First-principles data

CaPt4In6 [P-6m2, hexagonal]; r2SCAN; absorption of a small sphere in water (400 to 700 nm): 23 μm²/μm³; absorption of a small sphere in water (700 to 1350 nm): 3.4 μm²/μm³
Ni2PdAl3 [P4/mmm]; r2SCAN; absorption of a small sphere in water (400 to 700 nm): 22 μm²/μm³; absorption of a small sphere in water (700 to 1350 nm): 7.3 μm²/μm³
Ni2ZrGe [Cmcm, orthorhombic]; r2SCAN; absorption of a small sphere in water (400 to 700 nm): 14 μm²/μm³; absorption of a small sphere in water (700 to 1350 nm): 4.3 μm²/μm³
Pd2AuTe4 [C2/m, monoclinic]; r2SCAN+rVV10; absorption of a small sphere in water (400 to 700 nm): 24 μm²/μm³; absorption of a small sphere in water (700 to 1350 nm): 3.5 μm²/μm³